{"formula": "RhRuO4", "sg": "Cmmm", "xc": "r²SCAN", "total spin moment [μB/formula unit]": 0.00}
{"formula": "Y3C", "sg": "C2/m", "xc": "optB86b-vdW", "total magnetic moment per formula unit [μB]": 0.00}
{"formula": "Ti15VO24", "sg": "P1", "xc": "r2SCAN+U", "net moment per formula unit [μB]": 0.00}
{"formula": "orthorhombic InS", "sg": "Pnnm", "xc": "HSEsol", "magnetic moment per formula unit [μB]": 0.00}
{"formula": "Mg(ClO4)2·2H2O", "sg": "C2/m", "xc": "r2SCAN+D3", "total magnetic moment [μB per formula unit]": 0.00}
{"formula": "Ce2Cu2O2TeS", "sg": "Imma", "xc": "r²SCAN", "remark": "another spin order may be lower", "net moment per formula unit [μB]": 2.0}
{"formula": "InF3", "sg": "Pm-3m", "xc": "r²SCAN", "total spin moment [μB per formula unit]": 0.00}
{"formula": "NiSeO4·H2O", "sg": "C2/c", "xc": "r2SCAN+U", "magnetic moment [μB per formula unit]": 0.00}
{"formula": "Tb2Ir2Si", "sg": "C2/c", "xc": "r²SCAN", "remark": "4f moments left out", "total spin moment [μB/formula unit]": 0.00}
{"formula": "NaHgCl3", "sg": "I4mm", "xc": "r2SCAN+rVV10", "magnetic moment [μB per formula unit]": 0.00}
{"formula": "Ag3VSe4", "sg": "Imm2", "xc": "BEEF-vdW", "magnetic moment per formula unit [μB]": 0.49}
{"formula": "Mg2Co5P3", "sg": "Cmc21", "xc": "r²SCAN", "total spin moment [μB/formula unit]": 0.00}
{"formula": "MnPS3", "sg": "P-31m", "xc": "r2SCAN+rVV10", "magnetic moment [μB per formula unit]": 0.00}
{"formula": "CuO", "sg": "P6222", "xc": "r2SCAN+U", "total magnetic moment [μB/formula unit]": 0.00}
{"formula": "InGe3N5", "sg": "P21", "xc": "r²SCAN", "total spin moment [μB/formula unit]": 0.00}
{"formula": "Ba2AgC", "sg": "C2/m", "xc": "r²SCAN", "remark": "the magnetic order is undecided", "M_tot per f.u. [μ_B]": 0.41}
{"formula": "BaMoSe3", "sg": "P63/mmc", "xc": "optB88-vdW+SOC", "remark": "another spin order may be lower", "magnetic moment per formula unit [μB]": 1.33}
{"formula": "Li2CoMnO4", "sg": "I-4m2", "xc": "PW91", "remark": "another spin order may be lower", "magnetic moment per formula unit [μB]": 4.50}
{"formula": "Zr5Ge3", "sg": "P63/mcm", "xc": "r²SCAN", "total spin moment [μB per formula unit]": 0.00}
{"formula": "BaIn2As2", "sg": "P63/mmc", "xc": "HSE06+D3", "magnetic moment [μB per formula unit]": 0.00}
{"formula": "Cu5Fe", "sg": "Cmmm", "xc": "r²SCAN", "remark": "doubtful: two programs disagree under PBEsol; another spin order may be lower", "total spin moment [μB per formula unit]": 3.11}
{"formula": "anti-K2NiF4-type Ca4Sb2O", "xc": "r2SCAN+rVV10", "magnetic moment per formula unit [μB]": 0.00}
{"formula": "inverse Heusler Mn2CoSi", "sg": "F-43m", "xc": "GGA-PBE", "magnetic moment per formula unit [μB]": 3.0}
{"formula": "RbErO2", "sg": "R-3m", "xc": "r2SCAN0", "remark": "4f moments left out", "magnetic moment per formula unit [μB]": 0.00}
{"formula": "Fr2MoOCl5", "sg": "I4mm", "xc": "HSEsol", "remark": "other calculations of this phase find no net moment", "total magnetic moment [μB/formula unit]": 1.00}
{"formula": "FeIn15P16", "sg": "I-43m", "xc": "r2SCAN+rVV10", "magnetic moment [μB per formula unit]": 0.00}
{"formula": "Mg5Hg4Sb", "sg": "P4/mmm", "xc": "r2SCAN+rVV10", "magnetic moment per formula unit [μB]": 0.00}
{"formula": "NiAs-type CrSb", "sg": "P63/mmc", "xc": "r2SCAN+rVV10", "magnetic moment [μB/formula unit]": 0.00}
{"formula": "TaV2C2", "sg": "C2", "xc": "r²SCAN", "total spin moment [μB per formula unit]": 0.00}
{"formula": "Ru2CoNi2Al3", "sg": "R3m", "xc": "r2SCAN+rVV10", "remark": "another spin order may be lower", "total magnetic moment [μB/formula unit]": 2.87}
{"formula": "SrSbFeMnO6", "sg": "R3", "xc": "GGA-PBE", "remark": "another spin order may be lower", "magnetic moment [μB/formula unit]": 8.0}
{"formula": "SbAsF8", "sg": "P21/m", "xc": "r2SCAN+rVV10", "total magnetic moment [μB/formula unit]": 0.00}